DFT results

Mn₂AlZn in P4/mmm | LAK | formation energy: -0.15 eV/atom
RuAuNi₄Si₆ in Pmm2 | SevenNet-l3i5 (machine-learned potential) | formation energy: -0.32 eV/atom
Sr₃Rh₃P₂ in Pnma | r2SCAN | formation energy: -0.88 eV/atom
CoTeSe2 in P21/m | r2SCAN+rVV10 | formation energy: -0.15 eV/atom
ZnBeS₂ in Pmc2₁ | r2SCAN | formation energy: -1.08 eV/atom
Gd₂PtAl₄Ge₂ in I4/mmm | r2SCAN | formation energy: -0.82 eV/atom
NaNiUS₄ in P2₁/m | r2SCAN | formation energy: -1.16 eV/atom
Ba₃Ti₃O₆(BO₃)₂ in P31m | r2SCAN | formation energy: -3.22 eV/atom